Calculated properties

* tetragonal PbTiO3 (space group P4mm): SCAN cell volume (Z = 1) 64.41 Å³
* Bi3 S3 Te1 (space group Cm, no. 8): rev-vdW-DF2 unit cell volume (Z = 2) 391.8 Å³, volume per atom 27.98 Å³
* Ga1 Ni3 Ru1 Y4 (space group Cm, no. 8): r2SCAN meta-GGA unit cell volume 351.4 Å³, number of atoms in the cell 18, volume per atom 19.52 Å³
* C8 Ge1 Si7 (space group Pm, no. 6): r2SCAN meta-GGA unit-cell volume (16 atoms) 168.4 Å³
* BiSBr (space group P63mc): DFT-LDA volume of the unit cell 167.1 Å³, number of atoms in the cell 6
* NaMgBO3 (space group C2/c): SevenNet-l3i5+D3(BJ) (machine-learned potential) cell volume V (24 atoms) 238.1 Å³, volume per atom 9.919 Å³
* O3 Sr1 Ti1 (space group R3m, no. 160): CHGNet 0.3.0 (machine-learned potential) unit cell volume (hexagonal axes, 15 atoms) 185.5 Å³
* vacancy-ordered double perovskite Cs2PtCl6 (space group Fm-3m): WC unit cell volume 1040 Å³, number of formula units Z 4
* B4 Nb1 (space group C2/m, no. 12): PET-MAD-S 1.6 (machine-learned potential) unit cell volume (Z = 2) 89.69 Å³
* ScPbPCl2 (space group P-6m2): r²SCAN+rVV10 cell volume (5 atoms) 174.4 Å³
* Bi3 Mo2 O12 Y1 (space group C2/c, no. 15): r2SCAN meta-GGA cell volume (Z = 4) 1040 Å³
* As1 Hf1 P1 V1 (space group Imm2, no. 44): DFT (PBE) cell volume V 135.1 Å³, number of formula units Z 2
* Co5 Ni1 (space group P4/mmm, no. 123): PET-OMat-S (machine-learned potential) volume of the conventional unit cell 65.04 Å³, number of formula units Z 1, volume per atom 10.84 Å³
* FeNb2S6 (space group Cm): r²SCAN+D3(BJ) unit cell volume 327.2 Å³, number of formula units Z 2
* As2 Mn3 Ni3 Sb1 (space group Imm2, no. 44): r2SCAN meta-GGA volume of the unit cell (Z = 2) 278.8 Å³, volume per atom 15.49 Å³
* Sc1 Zr1 (space group P$\bar{6}$m2, no. 187): r2SCAN meta-GGA volume of the unit cell (Z = 1) 47.92 Å³
* rock-salt CsF (space group Fm-3m): r²SCAN-L unit cell volume (Z = 4) 215.9 Å³
* MgSc2Co (space group P4/mmm): DFT-LDA unit-cell volume 72.12 Å³, number of formula units Z 1
* Au2 Sc3 Zn1 (space group P4/mmm, no. 123): SevenNet-l3i5 (machine-learned potential) cell volume V 118.1 Å³, number of formula units Z 1
* NaLa2WO6 (space group P21/c): r²SCAN+U unit cell volume (Z = 2) 273.0 Å³, volume per atom 13.65 Å³
* Ag1 Cu1 Ti2 (space group P4mm, no. 99): DFT-LDA unit cell volume 58.25 Å³, number of atoms in the cell 4
* C4 Nb1 Ti2 W1 (space group C2/m, no. 12): MACE-MPA-0 (machine-learned potential) unit cell volume (16 atoms) 168.1 Å³, volume per atom 10.51 Å³
* B4 N3 Sb1 (space group Amm2, no. 38): DFT (PBEsol) volume of the conventional unit cell 171.1 Å³, number of formula units Z 2, volume per atom 10.70 Å³
* Al1 N3 Sc2 (space group P$\bar{3}$m1, no. 164): PET-MAD-S 1.6 (machine-learned potential) conventional cell volume (6 atoms) 61.55 Å³, volume per atom 10.26 Å³